Simulation summary

Q: What does an independent-particle absorption spectrum (r2SCAN+rVV10, shifted to G0W0's gap) give for Ca3SbN [Pm-3m]?
A: The E(α = 1 μm⁻¹) is 1.47 eV, the long-wavelength birefringence in the independent-particle approximation is 0.000, the variation of the optical absorption onset with polarisation is 0.00 eV, the independent-particle refractive index in the long-wavelength limit is 2.75, the independent-particle electronic dielectric constant is 7.55 and the calculated blueshift of the optical absorption onset from the electronic band gap is 0.01 eV.